CuAu-type NaBi | PBE | unit cell volume (Z = 1): 58.29 Å³
WCrSi4 in C2/m | r²SCAN | unit cell volume (12 atoms): 151.0 Å³
Nb5Co11 in P4mm | PBEsol | cell volume: 193.4 Å³ | number of atoms in the cell: 16
K2BaSnS4 in I-42m | r2SCAN+rVV10 | unit cell volume: 498.6 Å³ | number of formula units Z: 2
LiCoGeO4 in Imma | r2SCAN+U | cell volume V: 260.7 Å³ | number of formula units Z: 4
Tl5Br3I2 in C2/m | PET-OMAD-S (machine-learned potential) | unit cell volume: 750.9 Å³ | number of formula units Z: 2
Al4SbP3 in P-43m | GFN1-xTB (tight binding) | conventional cell volume: 176.8 Å³ | number of atoms in the cell: 8 | volume per atom: 22.10 Å³
La3ScGe3 in P21/c | r²SCAN | cell volume V (Z = 4): 774.5 Å³
CoPS3 in C2/m | LDA | cell volume V: 325.1 Å³ | number of formula units Z: 4 | volume per atom: 16.25 Å³
HgInAlTe4 in I-4 | PET-OMAD-S (machine-learned potential) | unit cell volume: 458.0 Å³ | number of atoms in the cell: 14
TmCrC2 in Pnma | PBE | unit cell volume: 183.2 Å³ | number of atoms in the cell: 16 | volume per atom: 11.45 Å³
Sr2LaSi in P4/nmm | r²SCAN | unit cell volume (Z = 2): 359.4 Å³
KAlC2O6 in R-3 | LDA | unit cell volume (hexagonal axes): 326.6 Å³ | number of formula units Z: 3 | volume per atom: 10.89 Å³
Co2CuAl in I4/mmm | r²SCAN | cell volume (Z = 2): 94.12 Å³ | volume per atom: 11.77 Å³
Sr2Ru3O8 in C2/m | r²SCAN | unit cell volume: 359.6 Å³ | number of formula units Z: 2
Sr2Pd in Pnma | PET-MAD-S 1.6 (machine-learned potential) | conventional cell volume: 385.4 Å³ | number of formula units Z: 4